Calculated properties

Formula; experimental value; Functional; Remark; Result
Ni(111) on ZrSiO4(100) (zircon structure); -; r2SCAN+rVV10 with HSE06 band edges; -; electron barrier 2.19 eV
tetragonal V3B2(100) contact on monoclinic LuNbO4(110); -; r2SCAN+rVV10 with HSE06 band edges; this method failed a lab check: a barrier's change between two metals on one substrate; "electron barrier 0.75 eV; hole barrier 4.45 eV"
P63/mmc Ti(10-10) on Pbam PbZrO3(011); -; r2SCAN+rVV10 with HSE06 band edges; this method failed a lab check: a barrier's change between two metals on one substrate; "electron barrier 0.75 eV; hole barrier 2.79 eV"
V3Pt in contact with BAs(001); -; r2SCAN with HSE06 band edges; this method failed its lab check; "electron barrier 1.12 eV; hole barrier 0.64 eV"
Rh(001) on HfO2(−111) (baddeleyite structure); -; r2SCAN+rVV10 with HSE06 band edges; -; electron barrier 2.51 eV
amorphous Zn0.8Mg0.2O1 on GaN; -; r2SCAN with hybrid band edges; "a learned potential made the glass; this method failed a lab check: barrier for electrons"; electron barrier -0.431 eV
monolayer GaSe on ZrTe2; -; r2SCAN+rVV10 with HSE06 band edges; this method failed a lab check: a barrier's change between two contacts, against spectra; "electron barrier 1.586 eV; hole barrier 1.401 eV"
Cd(0001)/KBr(001) interface; -; r2SCAN+rVV10 with HSE06 band edges; -; electron barrier 2.35 eV
fcc Pt(110) contact on hexagonal NaO(10-10); -; r2SCAN+rVV10 with HSE06 band edges; this method failed a lab check: a barrier's change between two metals on one substrate; "electron barrier 2.82 eV; hole barrier 1.16 eV"
cubic ThN(110) contact on orthorhombic Bi2TeO5(100); -; r2SCAN+rVV10 with HSE06 band edges; this method failed a lab check: a barrier's change between two metals on one substrate; "electron barrier 0.68 eV; hole barrier 2.41 eV"
LaPt5 in contact with O-terminated diamond(100); -; r2SCAN with HSE06 band edges; this method failed its lab check; "electron barrier 3.79 eV; hole barrier 1.51 eV"
Ni(001)/TiO2-terminated SrTiO3(001) interface; -; r2SCAN+rVV10 with HSE06 band edges; -; electron barrier 0.35 eV
Pb in contact with AlGaSb2(110); -; r2SCAN with HSE06 band edges; "this method failed a lab check: a barrier's change between two contacts on one III–V crystal; this method failed a lab check: a barrier's change between two nitrides or other such compounds on Si or Ge"; "electron barrier 0.666 eV; hole barrier 0.182 eV"
film of amorphous Ti0.6Sr0.4O1.6 on Si; -; r2SCAN with hybrid band edges; "a learned potential made the glass; this method failed its lab check"; "electron barrier 0.91 eV; hole barrier 3.591 eV"
Al(001)/corundum-structured Al2O3(0001) interface; Al on Al2O3: Schottky barrier for electrons 1.49 eV (film, lower-barrier interface of thin Al-Al2O3-Al sandwich, corrected for Schottky lowering, internal photoemission); r2SCAN+rVV10 with HSE06 band edges; -; electron barrier 4.56 eV
Im-3m Ta(100) on Pbca HfO2(010); -; r2SCAN+rVV10 with HSE06 band edges; this method failed a lab check: a barrier's change between two metals on one substrate; "electron barrier 1.14 eV; hole barrier 4.87 eV"